Simulation summary

Crystal & Theory & Remark & Result \\
\hline
largely disordered AlIr/amorphous Al2O3 interface, with 4.5 interfacial O atoms per nm² & DFT-r2SCAN & a learned potential made the glass & separated-electrode WF 4.990 eV \\
crystalline MoWN2 on amorphous Al2O3 with 2 O/nm² between them & DFT-r2SCAN & a learned potential made the glass & separated-electrode WF 4.908 eV; unrelaxed W_sep 2.937 J/m2 \\
crystalline AlTi on amorphous ZrO2 with 2 O/nm² between them & DFT-r2SCAN & a learned potential made the glass & separated-electrode WF 4.099 eV; unrelaxed W_sep 3.187 J/m2 \\
Be3Al/amorphous ZrO2 interface & DFT-r2SCAN & a learned potential made the glass & separated-electrode WF 4.125 eV; unrelaxed W_sep 3.054 J/m2 \\
largely disordered CdNi on amorphous Al2O3 with 2 O/nm² between them & DFT-r2SCAN & a learned potential made the glass & separated-electrode WF 4.596 eV; unrelaxed W_sep 1.712 J/m2 \\
crystalline AlNb/amorphous ZrO2 interface, with 7 interfacial O atoms per nm² & DFT-r2SCAN & a learned potential made the glass & separated-electrode WF 4.517 eV; unrelaxed W_sep 2.715 J/m2 \\
crystalline RuTi/amorphous ZrO2 interface, with 2 interfacial O atoms per nm² & DFT-r2SCAN & a learned potential made the glass & separated-electrode WF 4.110 eV; unrelaxed W_sep 4.191 J/m2 \\
crystalline NbTaC2/amorphous HfSiO4 interface & DFT-r2SCAN & a learned potential made the glass & separated-electrode WF 3.642 eV; unrelaxed W_sep 1.284 J/m2 \\